{"compound": "EuTa2O6", "space_group": "P4/mmm, #123", "method": "PBE", "unit-cell volume (Z = 1) [Å³]": 126.0}
{"compound": "Mg2CdHgZnS5", "space_group": "Cm, #8", "method": "AM05+U", "unit cell volume (20 atoms) [Å³]": 455.3}
{"compound": "Rh3PtGa2", "space_group": "P2/m, #10", "method": "r2SCAN+SOC", "unit cell volume (6 atoms) [Å³]": 83.74}
{"compound": "CsMgBeBr5", "space_group": "P1, #1", "method": "PBEsol", "cell volume V [Å³]": 260.9, "number of atoms in the cell": 8, "volume per atom [Å³]": 32.61}
{"compound": "Sc8Te", "space_group": "P-62m, #189", "method": "SevenNet-0 (machine-learned potential)", "cell volume [Å³]": 219.7, "number of atoms in the cell": 9}
{"compound": "L12 ScGa3", "space_group": "Pm-3m", "method": "r²SCAN", "cell volume V [Å³]": 67.77, "number of formula units Z": 1, "volume per atom [Å³]": 16.94}
{"compound": "Sc4InGaC2", "space_group": "R-3m, #166", "method": "PET-MAD-S 1.6 (machine-learned potential)", "volume of the conventional unit cell (hexagonal axes) [Å³]": 426.4, "number of atoms in the cell": 24, "volume per atom [Å³]": 17.77}
{"compound": "Zr5Al3", "space_group": "I4/mcm", "method": "r²SCAN", "conventional cell volume [Å³]": 663.4, "number of formula units Z": 4}
{"compound": "NbFeP", "space_group": "F-43m, #216", "method": "PBEsol", "volume of the unit cell (12 atoms) [Å³]": 166.4, "volume per atom [Å³]": 13.86}
{"compound": "trigonal tellurium", "space_group": "P3121, #152", "method": "rev-vdW-DF2", "unit cell volume (3 atoms) [Å³]": 100.3}
{"compound": "KBe2BO3F2", "space_group": "R32", "method": "MACE-MPA-0 (machine-learned potential)", "unit cell volume (hexagonal axes, 27 atoms) [Å³]": 345.1}
{"compound": "BaAu2Te2", "space_group": "I4/mmm, #139", "method": "revTPSS", "unit-cell volume (Z = 2) [Å³]": 276.4, "volume per atom [Å³]": 27.64}
{"compound": "tetragonal tungstic oxide", "space_group": "P4/ncc, #130", "method": "PBE", "unit cell volume (16 atoms) [Å³]": 227.3, "volume per atom [Å³]": 14.21}
{"compound": "BaMgBiF", "space_group": "P4/nmm", "method": "r2SCAN+D3(BJ)-ATM", "unit cell volume (Z = 2) [Å³]": 212.2, "volume per atom [Å³]": 26.52}
{"compound": "Sr2RuGa", "space_group": "R3m, #160", "method": "PBEsol", "volume of the unit cell (hexagonal axes, Z = 3) [Å³]": 380.7}
{"compound": "YCuC", "space_group": "P42/mmc", "method": "PET-OMat-S (machine-learned potential)", "cell volume V [Å³]": 95.55, "number of formula units Z": 2}
{"compound": "MgHfRh4Zn2", "space_group": "I4mm", "method": "PBEsol", "volume of the unit cell [Å³]": 457.8, "number of atoms in the cell": 32, "volume per atom [Å³]": 14.31}
{"compound": "Tl2BaO2", "space_group": "R-3m, #166", "method": "r2SCAN+rVV10", "volume of the unit cell (hexagonal axes, Z = 3) [Å³]": 333.6}
{"compound": "Ni4Cu3Ag2", "space_group": "Imm2, #44", "method": "PET-OMat-S (machine-learned potential)", "cell volume V [Å³]": 226.6, "number of atoms in the cell": 18}
{"compound": "Dy5S4", "space_group": "R-3m", "method": "r²SCAN", "unit cell volume (hexagonal axes) [Å³]": 608.0, "number of atoms in the cell": 27, "volume per atom [Å³]": 22.52}
{"compound": "Mo3Fe3Ge2", "space_group": "Pmmm", "method": "PBE", "conventional cell volume [Å³]": 110.9, "number of formula units Z": 1}
{"compound": "green phase BaTm2CuO5", "method": "revPBE+D3", "volume of the conventional unit cell (36 atoms) [Å³]": 476.3}
{"compound": "ZrSi2O6", "space_group": "C222, #21", "method": "PBE", "cell volume V (Z = 2) [Å³]": 312.7}
{"compound": "NaGaGeSeS3", "space_group": "P1, #1", "method": "HSE06", "conventional cell volume (Z = 1) [Å³]": 177.6, "volume per atom [Å³]": 25.37}
{"compound": "Zr3SiN", "space_group": "Cmcm, #63", "method": "r²SCAN", "cell volume V (20 atoms) [Å³]": 332.3, "volume per atom [Å³]": 16.61}
{"compound": "TlAuS2", "space_group": "P4bm, #100", "method": "r²SCAN", "unit-cell volume [Å³]": 203.1, "number of formula units Z": 2}
{"compound": "SnHgS2", "space_group": "R-3m, #166", "method": "N12", "unit-cell volume (hexagonal axes) [Å³]": 325.7, "number of formula units Z": 3}
{"compound": "LaMg5", "space_group": "F-43m, #216", "method": "HSE06", "conventional cell volume [Å³]": 630.2, "number of atoms in the cell": 24}
{"compound": "Mg2AuCu", "space_group": "Fm-3m, #225", "method": "EAM (force field)", "unit cell volume (Z = 4) [Å³]": 292.1}
{"compound": "Fr3Mg2H7", "space_group": "I4/mmm", "method": "r²SCAN", "unit-cell volume [Å³]": 448.8, "number of atoms in the cell": 24}
{"compound": "Na4P3Br3", "space_group": "Imm2", "method": "PBE", "unit cell volume [Å³]": 789.0, "number of formula units Z": 2, "volume per atom [Å³]": 39.45}
{"compound": "CuHg2AlTe3Se", "space_group": "Pc, #7", "method": "PBEsol", "unit-cell volume (16 atoms) [Å³]": 464.6}